Simulation summary

Crystal & Space group & Method & Result \\
\hline
Na$_2$Rh$_2$GeSe$_6$ & No. 12 & r2SCAN & cell volume 493.7 Å³; number of formula units Z 2 \\
PH$_3$S & No. 2 & r2SCAN+D4 & cell volume (10 atoms) 148.0 Å³ \\
ordered Na$_{0.75}$Li$_{0.25}$S & No. 187 & PBEsol & cell volume 164.0 Å³; number of atoms in the cell 8; volume per atom 20.50 Å³ \\
B11 TiAg & P4/nmm & GAM & cell volume 72.60 Å³; number of atoms in the cell 4 \\
Ba4Cu & C2/m & optB86b-vdW & cell volume (Z = 4) 943.0 Å³ \\
Na3LiCl4 & Imm2 & r2SCAN & cell volume 402.3 Å³; number of formula units Z 2; volume per atom 25.15 Å³ \\
Cu$_2$NiSiO$_5$ & No. 12 & r2SCAN+U & cell volume (36 atoms) 404.6 Å³; volume per atom 11.24 Å³ \\
ZnAlBS4 & I-4 & r2SCAN & cell volume (Z = 2) 262.2 Å³; volume per atom 18.73 Å³ \\